Compound, Space group, Method, Mean atomic volume [Å³/atom]
PbSiGe6, "I-4, no. 82", r2SCAN+SOC, 24
In4Ga3Sn, "Pc, no. 7", r2SCAN meta-GGA, 24